Experimentally, Na2B4O7 (P-1) has a formation enthalpy of -777.7 kcal/mol (298 K, crystalline). According to BEEF-vdW, α-Na2B4O7 has a ΔEf of -2.35 eV/atom.

At the DFT-r2SCAN level, palmierite-type Ba3Nb2O8 shows a ΔEf of -3.16 eV/atom.

According to r2SCAN+rVV10, ordered K3OBr0.5Cl0.5 (Cmmm) has a ΔEf of -1.57 eV/atom.

At the r2SCAN+rVV10 level, YCuNiS4 (Pm) shows a ΔEf of -1.05 eV/atom.

At the DFT-r2SCAN level, ordered Na0.5Li1.5USe3 (C2/m) shows a ΔEf of -1.50 eV/atom.

According to r2SCAN+U+rVV10, CoFe2Br8 (C2/m) has a ΔEf of -0.61 eV/atom.

At the r2SCAN+U level, Tl3NpF7 (Cm) shows a ΔEf of -2.87 eV/atom.

According to DFT-r2SCAN, Y2RuAgC (P4/mmm) has a ΔEf of -0.44 eV/atom.

According to optB88-vdW, Cs3Ga3Sb2AsH3 (R3) has a ΔEf of -0.39 eV/atom.

According to PET-OMat-S (machine-learned potential), MnCu5 (Cmmm) has a ΔEf of 0.05 eV/atom.

According to HSE06+D3, ZnIn2Se4 (P-3m1) has a ΔEf of -0.64 eV/atom.

According to r2SCAN+U, AgNiRhF6 (P42nm) has a ΔEf of -1.78 eV/atom.

According to DFT-r2SCAN, Nb3PTe3 (P63/m) has a ΔEf of -0.71 eV/atom.

According to SevenNet-l3i5+D3(BJ) (machine-learned potential), LaInCu2O4 (P-3m1) has a ΔEf of -1.66 eV/atom.

At the DFT-r2SCAN level, Ca3AsCl3 (Pm-3m) shows a ΔEf of -2.32 eV/atom.

According to r2SCAN+rVV10, TiAuP (I4/mmm) has a ΔEf of -0.53 eV/atom.

According to DFT-PBEsol, CdZrSi2O7 (C2) has a ΔEf of -2.75 eV/atom.

According to DFT-PBEsol, Ge3Si (Pmma) has a ΔEf of 0.02 eV/atom.

According to r2SCAN+rVV10, SbAlO3 (Cm) (remark: doubtful: it includes the strain energy of another functional's geometry) has a ΔEf of -2.37 eV/atom.

At the DFT-r2SCAN level, LiRuO3 (P21/c) (remark: doubtful: it includes the strain energy of another functional's geometry) shows a ΔEf of -1.38 eV/atom.

At the DFT-r2SCAN level, LaPd4Sb2 (P42/mnm) shows a ΔEf of -0.78 eV/atom.

Measurements on Sr(OH)2 (Pnma) find a formation enthalpy of -959 kJ/mol (298 K). At the DFT-PBEsol level, Sr(OH)2 (Pnma) shows a ΔEf of -1.91 eV/atom.

According to HSE06+D3, Bi3AsTe6 (R3m) has a ΔEf of -0.18 eV/atom.

At the DFT-PBEsol level, ordered Mg0.5Cd0.25Zn0.25S (Cm) (ordered, space group Cm) (remark: doubtful: it relaxed to a cell whose proportions differ from the given one's by over 8%) shows a ΔEf of -1.07 eV/atom.

According to DFT-r2SCAN, the random-alloy phase of In0.25Gd1.75O3 (Ia-3) has a ΔEf of -3.47 eV/atom.

According to HSEsol, Ti2VO4 (Imma) has a ΔEf of -2.92 eV/atom.

According to DFT-HSE06, LiRhSe2 (R-3m) has a ΔEf of -0.89 eV/atom.

According to DFT-HSE06, ordered Mg0.5Cd0.5CN2 (R-3m) has a ΔEf of -0.25 eV/atom.

According to DFT-r2SCAN, Ca2MnAs2 (Ibam) has a ΔEf of -1.17 eV/atom.

At the DFT-PBEsol level, Rb2SnH5F (I4mm) shows a ΔEf of -0.52 eV/atom.

At the DFT (LDA) level, Ca2Zn3Si (R-3m) (remark: doubtful: it includes the strain energy of another functional's geometry) shows a ΔEf of -0.33 eV/atom.

At the DFT-r2SCAN level, ScRhPdPt (Pmmm) shows a ΔEf of -0.85 eV/atom.